CdGeSe2 [I4/mcm] by rev-vdW-DF2 => volume of the unit cell (Z = 4) 365.3 Å³
LaTcN2 [P4/mmm] by r2SCAN+rVV10 => volume of the conventional unit cell (4 atoms) 55.56 Å³
MgYAlGe2 [P3m1] by GGA-PBEsol => volume of the conventional unit cell 106.5 Å³, number of atoms in the cell 5, volume per atom 21.31 Å³
Cu2InAlTe4 [I-4] by HSE06+D3 => unit cell volume (16 atoms) 441.6 Å³, volume per atom 27.60 Å³